DFT results

Pb3SbBr3 (P21/m) was studied in r²SCAN+rVV10, where its isochoric heat capacity CV at T = 50 K equals 119.0 J/(mol K), its isochoric heat capacity CV at T = 100 K equals 156.8 J/(mol K), its isochoric heat capacity CV at T = 200 K equals 169.4 J/(mol K), its isochoric heat capacity CV at T = 298 K equals 172.2 J/(mol K), its isochoric heat capacity CV at T = 600 K equals 174.3 J/(mol K) and its isochoric heat capacity CV at T = 1000 K equals 174.3 J/(mol K).

Within r²SCAN, Ba2N2F (C2/c) is found to have an isochoric heat capacity CV at T = 50 K of 36.5 J/(mol K), an isochoric heat capacity CV at T = 100 K of 68.0 J/(mol K), an isochoric heat capacity CV at T = 200 K of 95.5 J/(mol K), an isochoric heat capacity CV at T = 298 K of 106.0 J/(mol K), an isochoric heat capacity CV at T = 600 K of 117.5 J/(mol K) and an isochoric heat capacity CV at T = 1000 K of 122.0 J/(mol K).

zincospiroffite (Zn2Te3O8) was studied in r²SCAN, where its isochoric heat capacity CV at T = 50 K equals 57 J/(mol K), its isochoric heat capacity CV at T = 100 K equals 125 J/(mol K), its isochoric heat capacity CV at T = 200 K equals 209 J/(mol K), its isochoric heat capacity CV at T = 298 K equals 255 J/(mol K), its isochoric heat capacity CV at T = 600 K equals 302 J/(mol K) and its isochoric heat capacity CV at T = 1000 K equals 316 J/(mol K).

tetragonal K2HgO2 (I4/mmm) was studied in r²SCAN, where its isochoric heat capacity CV at T = 50 K equals 41.0 J/(mol K), its isochoric heat capacity CV at T = 100 K equals 76.0 J/(mol K), its isochoric heat capacity CV at T = 200 K equals 101.5 J/(mol K), its isochoric heat capacity CV at T = 298 K equals 111.5 J/(mol K), its isochoric heat capacity CV at T = 600 K equals 120.5 J/(mol K) and its isochoric heat capacity CV at T = 1000 K equals 123.0 J/(mol K).

tetragonal AgAlGeO4 (I-4) was studied in r²SCAN, where its isochoric heat capacity CV at T = 50 K equals 31.5 J/(mol K), its isochoric heat capacity CV at T = 100 K equals 60.9 J/(mol K), its isochoric heat capacity CV at T = 200 K equals 101.5 J/(mol K), its isochoric heat capacity CV at T = 298 K equals 126.7 J/(mol K), its isochoric heat capacity CV at T = 600 K equals 157.5 J/(mol K) and its isochoric heat capacity CV at T = 1000 K equals 168.0 J/(mol K).

Within r²SCAN, orthorhombic platinum monogermanide (PtGe) is found to have an isochoric heat capacity CV at T = 50 K of 19.2 J/(mol K), an isochoric heat capacity CV at T = 100 K of 35.6 J/(mol K), an isochoric heat capacity CV at T = 200 K of 45.4 J/(mol K), an isochoric heat capacity CV at T = 298 K of 47.8 J/(mol K), an isochoric heat capacity CV at T = 600 K of 49.4 J/(mol K) and an isochoric heat capacity CV at T = 1000 K of 49.6 J/(mol K).

NaTlAc2Te4 (P2/m) was studied in r²SCAN+rVV10, where its isochoric heat capacity CV at T = 50 K equals 129.6 J/(mol K), its isochoric heat capacity CV at T = 100 K equals 176.8 J/(mol K), its isochoric heat capacity CV at T = 200 K equals 193.6 J/(mol K), its isochoric heat capacity CV at T = 298 K equals 196.8 J/(mol K), its isochoric heat capacity CV at T = 600 K equals 199.2 J/(mol K) and its isochoric heat capacity CV at T = 1000 K equals 199.2 J/(mol K).

Within r²SCAN+U, trigonal NiU2O6 (P321) is found to have an isochoric heat capacity CV at T = 50 K of 29.7 J/(mol K), an isochoric heat capacity CV at T = 100 K of 81.0 J/(mol K), an isochoric heat capacity CV at T = 200 K of 152.1 J/(mol K), an isochoric heat capacity CV at T = 298 K of 183.6 J/(mol K), an isochoric heat capacity CV at T = 600 K of 212.4 J/(mol K) and an isochoric heat capacity CV at T = 1000 K of 219.6 J/(mol K).

Within r²SCAN+rVV10, monoclinic C2H3K2O5P (P2_1/c) is found to have an isochoric heat capacity CV at T = 50 K of 46 J/(mol K), an isochoric heat capacity CV at T = 100 K of 95 J/(mol K), an isochoric heat capacity CV at T = 200 K of 144 J/(mol K), an isochoric heat capacity CV at T = 298 K of 178 J/(mol K), an isochoric heat capacity CV at T = 600 K of 243 J/(mol K) and an isochoric heat capacity CV at T = 1000 K of 281 J/(mol K).

Within r²SCAN+rVV10, monoclinic C2H10As2N2O4 (C2/c) is found to have an isochoric heat capacity CV at T = 50 K of 50 J/(mol K), an isochoric heat capacity CV at T = 100 K of 96 J/(mol K), an isochoric heat capacity CV at T = 200 K of 158 J/(mol K), an isochoric heat capacity CV at T = 298 K of 204 J/(mol K), an isochoric heat capacity CV at T = 600 K of 308 J/(mol K) and an isochoric heat capacity CV at T = 1000 K of 386 J/(mol K).

CaSc2S4 (Pnma) was studied in r²SCAN, where its isochoric heat capacity CV at T = 50 K equals 28.0 J/(mol K), its isochoric heat capacity CV at T = 100 K equals 86.1 J/(mol K), its isochoric heat capacity CV at T = 200 K equals 141.4 J/(mol K), its isochoric heat capacity CV at T = 298 K equals 158.2 J/(mol K), its isochoric heat capacity CV at T = 600 K equals 170.1 J/(mol K) and its isochoric heat capacity CV at T = 1000 K equals 172.9 J/(mol K).

cubic CuCo4InSe8 (F-43m) was studied in r²SCAN, where its isochoric heat capacity CV at T = 50 K equals 77 J/(mol K), its isochoric heat capacity CV at T = 100 K equals 199 J/(mol K), its isochoric heat capacity CV at T = 200 K equals 295 J/(mol K), its isochoric heat capacity CV at T = 298 K equals 323 J/(mol K), its isochoric heat capacity CV at T = 600 K equals 343 J/(mol K) and its isochoric heat capacity CV at T = 1000 K equals 347 J/(mol K).